Computed values

Dy₂MnTcO₆ (P2₁/c), temperature: 300 / Boltzmann equation in PET-OMat, on a structure that the potential relaxed and DFT didn't / anisotropy factor κ_lat(max)/κ_lat(min) at T = 300 K from the BTE with MLIP force constants 1.22 / mode-averaged relative phonon linewidth ⟨Γ/ω⟩ (MLFF + BTE, 300 K) 4.30 % / off-diagonal share of the lattice thermal conductivity at 300 K in an MLIP-based BTE calculation 22.00 % / MLIP-BTE ratio of four-phonon to total scattering for heat-conducting modes at T = 300 K 10.0 % / phonon mean-free-path at a normalised accumulated thermal conductivity of 0.5 at 300 K (Peierls–Boltzmann equation, ML interatomic potential) 18.2 nm